crystal & symmetry & functional & result \\
\hline
K$_{3}$Ac$_{2}$InS$_{6}$ & C2/m & r2SCAN+rVV10 & energy above hull 60 meV/atom; cohesive energy 4.42 eV/atom; density 4.27 g/cm³; formation energy with spin-orbit coupling -1.787 eV/atom \\
C$_{13}$H$_{20}$ClN$_{3}$O$_{2}$ & P-1 & r2SCAN+rVV10 & energy above hull 139 meV/atom; cohesive energy 4.58 eV/atom; density 1.40 g/cm³ \\
CH$_{5}$NTeZn & Pbca & r2SCAN+rVV10 & energy above hull 36 meV/atom; cohesive energy 3.47 eV/atom; density 3.40 g/cm³; formation energy with spin-orbit coupling -0.315 eV/atom \\
Li4Fe2WTeO12 & P1 & r2SCAN+U & energy above hull 105 meV/atom; density 5.48 g/cm³ \\
TlBa$_{2}$InO$_{5}$ & Ima2 & r2SCAN meta-GGA & energy above hull 0.0 meV/atom; cohesive energy 4.59 eV/atom; density 7.19 g/cm³; formation energy with spin-orbit coupling -2.058 eV/atom \\
PbInIO$_{6}$ & P312 & r2SCAN meta-GGA & energy above hull 0.0 meV/atom; cohesive energy 3.61 eV/atom; density 6.72 g/cm³; formation energy with spin-orbit coupling -0.949 eV/atom \\
Cs$_{2}$BaNp$_{2}$O$_{7}$ & I4/mmm & r2SCAN+U & energy above hull 8 meV/atom; density 7.18 g/cm³ \\
RbBeMnS3 & Cmcm & r2SCAN meta-GGA & energy above hull 23 meV/atom; cohesive energy 3.95 eV/atom; density 3.18 g/cm³ \\
Bi$_{3}$B$_{7}$O$_{12}$ & P-1 & r2SCAN meta-GGA & energy above hull 89 meV/atom; cohesive energy 5.95 eV/atom; density 5.22 g/cm³; formation energy with spin-orbit coupling -2.107 eV/atom \\
Rb2CaPu3O12 & P-1 & r2SCAN+U & energy above hull 38 meV/atom; density 6.14 g/cm³ \\
NpO$_{3}$F$_{2}$ & C2/m & r2SCAN+rVV10 & energy above hull 210 meV/atom; cohesive energy 5.05 eV/atom; density 5.41 g/cm³; formation energy with spin-orbit coupling -2.542 eV/atom \\
Rb2Pu3O8(SeO3)2 & P-1 & r2SCAN+U & energy above hull 42 meV/atom; density 5.66 g/cm³ \\
GdUTe$_{6}$ & Amm2 & r2SCAN+rVV10 & energy above hull 0.0 meV/atom; cohesive energy 4.12 eV/atom; density 7.90 g/cm³; formation energy with spin-orbit coupling -0.946 eV/atom \\
C$_{3}$H$_{7}$NO$_{5}$ & P2$_{1}$/c & r2SCAN+rVV10 & energy above hull 92 meV/atom; cohesive energy 4.50 eV/atom; density 1.75 g/cm³ \\
MnOF & P4$_{1}$2$_{1}$2 & r2SCAN+U & energy above hull 17 meV/atom; density 4.62 g/cm³ \\
Cs4V2O7 & C2/m & r2SCAN meta-GGA & energy above hull 0.0 meV/atom; cohesive energy 4.93 eV/atom; density 4.36 g/cm³ \\